- ScTaIr₂ (space group Cmmm): r2SCAN volume of the conventional unit cell 130.1 Å³, number of atoms in the cell 8
- Ca₂Y₄Au₄ZnAgIn₆ (space group Imm2): r2SCAN+SOC cell volume (Z = 2) 819.9 Å³
- Cd₅S₂Se₃ (space group R3m): PBEsol cell volume (hexagonal axes) 801.2 Å³, number of formula units Z 3, volume per atom 26.71 Å³
- Li₈Te₃O (space group Pm-3m): MACE-MPA-0 (machine-learned potential) cell volume V 228.9 Å³, number of formula units Z 1
- FePb2 (space group I4/mcm): LDA unit-cell volume 243.4 Å³, number of formula units Z 4
- cubic perovskite RbPbI₃: MS2 cell volume (5 atoms) 246.6 Å³
- NaZnScCl6 (space group P-31c): r2SCAN+rVV10 volume of the unit cell 418.5 Å³, number of atoms in the cell 18, volume per atom 23.25 Å³
- kotulskite (PdTe) (space group P6₃/mmc): PET-MAD-S 1.6 (machine-learned potential) unit cell volume 87.60 Å³, number of formula units Z 2
- Y₂OBr₃ (space group C2/m): r2SCAN+rVV10 cell volume (Z = 4) 602.6 Å³
- La₃N₂Cl₃ (space group Cmmm): r2SCAN+rVV10 conventional cell volume 768.6 Å³, number of formula units Z 4
- CuZn₃ (space group P6₃/mmc): r2SCAN unit cell volume 105.0 Å³, number of atoms in the cell 8
- Y₂O₃ (space group Pbcn): SevenNet-l3i5 (machine-learned potential) conventional cell volume (20 atoms) 289.7 Å³
- Ni3SnTe4 (space group P-3m1): r2SCAN+rVV10 conventional cell volume (Z = 2) 339.8 Å³
- FeN (space group P4₂/mmc): r2SCAN volume of the unit cell 41.28 Å³, number of atoms in the cell 4, volume per atom 10.32 Å³
- Ba₄AsSe₂I (space group P2/m): B3LYP cell volume V 325.5 Å³, number of formula units Z 1
- C8H4B2S6 (space group P21/c): r2SCAN+rVV10 unit cell volume 588.4 Å³, number of atoms in the cell 40
- Li₂BaF₄ (space group P6₃22): r2SCAN unit cell volume (Z = 2) 201.9 Å³
- CdInGaGeN₄ (space group I-4): r2SCAN cell volume V (16 atoms) 212.0 Å³
- zircon-type TbVO₄: revPBE+D3 volume of the conventional unit cell 325.7 Å³, number of atoms in the cell 24, volume per atom 13.57 Å³
- Li₂NiH₄ (space group Cmce): r2SCAN volume of the unit cell 223.4 Å³, number of formula units Z 4
- α-Cu₃V₂O₈: r2SCAN+U cell volume (Z = 1) 155.1 Å³
- AuCuSb₂ (space group Amm2): r2SCAN+SOC unit cell volume 184.8 Å³, number of formula units Z 2
- CdI2-type HfS₂: r2SCAN+rVV10 conventional cell volume 67.10 Å³, number of formula units Z 1
- CoB (space group Pnma): PBEsol cell volume V 60.24 Å³, number of formula units Z 4, volume per atom 7.530 Å³